Calculated properties

HSE06@PBE gives zinc-blende AlAs (F-43m) (-3% uniaxial strain along [111]) a calculated smallest valence-to-conduction band gap at the same k-point of 2.642 eV. When unstrained AlAs (cubic, F-43m) is measured, the smallest direct gap is 2.95 eV.

DFT-r2SCAN predicts that NiCoSe$_{2}$ (nickel cobalt selenide) (P-4m2, #115) has a crystallographic density D$_{x}$ of 5.94 g/cc, an E$_{coh}$ per atom of 3.88 eV/atom and an electronic density of states at the Fermi level N(E$_{F}$) of 0.525 per eV per atom.

r²SCAN+rVV10 predicts that CsSCN (Pnma, #62) has a crystallographic density D$_{x}$ of 3.12 g/cc, a formation energy with respect to competing phases of 9 meV per atom and an E$_{coh}$ per atom of 4.67 eV/atom. As measured, CsSCN (Pnma) has a density of 2.98 g/cm³ (orthorhombic).

DFT-r2SCAN gives CsMo$_{2}$Cl$_{7}$ (cesium molybdenum chloride) (P2$_{1}$/m, #11) a ΔE$_{f}$ of -1.47 eV/atom.

r²SCAN+D4 predicts that P4OS3 (R3m) has a crystallographic density D$_{x}$ of 2.18 g/cc and a formation energy with respect to competing phases of 81 meV per atom.

r²SCAN, at 300 K with vibrations predicts that TcSb (P63/mmc) has an equilibrium volume at 300 K (r2SCAN + phonons) of 20.16 Å³/atom.

a learned potential, quasi-harmonic to first order, on a structure that the potential relaxed and DFT didn't predicts that Gd$_{3}$Co$_{7}$Ni$_{2}$B$_{6}$ (gadolinium cobalt nickel boride) (Cmmm, #65) has an α$_{c}$ (300 K, MLIP) of 13.4 ×10⁻⁶ K⁻¹.

r²SCAN, for the best-conducting or the mean polarisation predicts that LiCu2Ge (Fm-3m) has a lowest plasmon energy (best-conducting or mean polarization) of 2.12 eV.

VASP (PBE+U) gives Sb in Al12Ga24N36 a defect level position above E$_{v}$ of 1.042 eV, an energy barrier for hole capture of 0.462 eV, a log10(c$_{p}$) of -11.3 cm³/s and an emission energy of 2.63 eV.

r²SCAN+D4 gives ZrNI (C2/c) a net spin moment of 0.00 Bohr magnetons per atom.

r²SCAN, fully quasi-harmonic gives MgAl2S4 (I-4) an α$_{V}$/3 at 300 K (r2SCAN, full QHA) of 6.3 ×10⁻⁶ K⁻¹.

DFT-r2SCAN predicts that TlThF5 (C2/m) has a net spin moment of 0.00 Bohr magnetons per atom.

DFT-r2SCAN predicts that KNi2Sb2 (I4/mmm) has a crystallographic density D$_{x}$ of 5.63 g/cc, a formation energy with respect to competing phases of 71 meV per atom, an E$_{coh}$ per atom of 3.31 eV/atom and an electronic density of states at the Fermi level N(E$_{F}$) of 0.60 per eV per atom.

DFT-r2SCAN gives Ga$_{3}$Cu$_{3}$SiSe$_{8}$ (P-4, #81) a volume of 22.4 Å³/atom.

DFT-r2SCAN predicts that Mg$_{4}$Al$_{3}$Ge$_{4}$ (magnesium aluminum germanide) (C2/m, #12) has a crystallographic density D$_{x}$ of 3.80 g/cc, a formation energy with respect to competing phases of 130 meV per atom, an E$_{coh}$ per atom of 3.09 eV/atom and an electronic density of states at the Fermi level N(E$_{F}$) of 0.28 per eV per atom.

DFT-r2SCAN gives Sr$_{3}$MoO$_{6}$ (strontium molybdenum oxide) (P2$_{1}$/c, #14) a crystallographic density D$_{x}$ of 5.14 g/cc and an E$_{coh}$ per atom of 5.67 eV/atom.

DFT-PBE predicts that Cu$_{2}$Be$_{3}$S$_{5}$ (copper beryllium sulfide) (I-4m2, #119) has a ΔE$_{f}$ of -0.69 eV/atom.

r²SCAN+U gives Ra$_{2}$BiFeO$_{6}$ (radium bismuth iron oxide) (Fm-3m, #225) a site magnetic moment (max.) of 3.94 μ_B, a saturation magnetic polarisation J$_{s}$ of 0.00 T and a magnetic energy difference ΔE = E$_{other}$ − E$_{FM}$ (lowest-energy other order) of -123 meV per magnetic atom.

DFT-PBEsol predicts that SrCd$_{2}$As$_{2}$ (strontium cadmium arsenide) (C2/m, #12) has an incompressibility of 53 GPa.

DFT-PBE predicts that Ni Σ5(310) GB + B + Hf has a γ$_{GB}$ of -1.18 J/m², a mean solute segregation energy of -1.50 eV per solute, an embrittlement energy of -0.648 eV per solute and a segregation energy of the most weakly bound solute of -1.18 eV.

VASP (PBEsol with hybrid band edges) predicts that germanium with gallium and antimony concentrations of 10^15.5 and 10^16 cm⁻³ respectively, grown at 900 °C under a hydrogen partial pressure of 10^−1 bar and post-annealed at 300 °C (remark: in holes, at the solubility limit) has a doping limit in cm⁻³ (log10) of 20.67.

GW (G0W0 from r²SCAN) predicts that Tl$_{5}$S$_{2}$Br (I4/mcm, #140) (start: r²SCAN) has a calculated VBM–CBM gap of 1.03 eV.

DFT-PBEsol gives rocksalt SrTe (uniaxial strain ε = -3% along [001]) (remark: without LO-TO splitting) a highest optical phonon frequency at Γ of 148 1/cm.

DFT-HSE06 predicts that MnSrAsF (P4/nmm, #129) has a calculated minimum direct band gap of 1.89 eV.